Computed values

SevenNet-l3i5 (machine-learned potential) run on V6CoPd (Pm-3) finished: unit cell volume (Z = 1) = 105.1 Å³